Calculated properties

1. Hf5CuSb3 in P63/mcm: PET-MAD corrected by r2SCAN, by thermodynamic integration heat of fusion by a potential corrected by DFT 217.8 kJ/mol, volume change on melting (DFT-corrected potential) 9.8 %, melting point 1677 K